NaYS2 in R-3m, No. 166 by PBE0-1/3 → calculated min. direct gap 5.505 eV
Rb4ZnSb2 in R-3m, on the lattice of K4ZnSb2 by DD-RSH-CAM → calculated min. direct gap 2.136 eV
In4GaB2As7 in Imm2 by r2SCAN+rVV10 (remark: doubtful: the gap is so narrow that the bands may be crossed or inverted) → calculated min. direct gap 0.070 eV
Li2B2STe2Se in C2 by v2-sregTM → calculated min. direct gap 1.709 eV
BaS2 in I4/mcm, No. 140 by DD-r2SCANH → calculated min. direct gap 3.327 eV
C3H6N6O5 in P21/c, No. 14, at p = 3 GPa by PBEsol+D3(BJ) → calculated min. direct gap 1.893 eV
Pb6CdS7 in I4/mmm, No. 139 by LC-ωPBE → calculated min. direct gap 5.622 eV
AgVO3 in R-3, No. 148 by r2SCANh → calculated min. direct gap 2.433 eV
LiTiRhPb in F-43m, No. 216 by r²SCAN → calculated min. direct gap 1.525 eV
ordered In0.5Al0.5N in P3m1, No. 156, under biaxial strain of -1% in the (11-20) plane by GW (G0W0 from r2SCAN) → calculated min. direct gap 2.233 eV [experiment: In0.5Al0.5N (alloy, wurtzite, P63mc): optical gap = 2.56 eV (film, sputtered on sapphire, degenerate n-type 10^20-10^21 cm-3, Burstein-Moss shifted)]
Mg2NF in R-3m, No. 166 by HSE06 → calculated min. direct gap 2.043 eV
β-C2H2O4, at p = 3 GPa by r2SCAN+rVV10 → calculated min. direct gap 3.801 eV
ordered Sn0.5Ge0.5Bi2Se4, 2D slab by HSE06+D3(BJ) → calculated min. direct gap 0.517 eV
Mg3GeS4 in I-42m, No. 121 by DD-r2SCANH → calculated min. direct gap 3.321 eV
RbK2ReO4 in I-4, No. 82, at p = 5 GPa by GGA-PBEsol → calculated min. direct gap 2.249 eV
C4H8N2O2Se in P-1, No. 2 by DSH → calculated min. direct gap 5.112 eV